{"compound": "TiPd2Cu", "space_group": "P4/mmm", "method": "r2SCAN meta-GGA", "colour CIELAB (L*)": 77, "colour CIELAB (a*)": 5, "colour CIELAB (b*)": -2, "colour CIELAB (C*)": 5}